Computed values

| Compound | Symmetry | Method | Result |
|---|---|---|---|
| Sr<sub>2</sub>Pt<sub>3</sub>InSn<sub>4</sub> | P-4m2 | r2SCAN | imaginary part of the interband dielectric function at 3 eV 8.9; imaginary part of the interband dielectric function at 5 eV 6.7 |
| VFePd<sub>2</sub> | P4/mmm | r2SCAN + SOC | V orbital moment for magnetization along the c axis -0.027 Bohr magnetons; Pd orbital moment for magnetization along the c axis 0.014 Bohr magnetons; m<sub>orb</sub>(V) for M ∥ a -0.012 Bohr magnetons |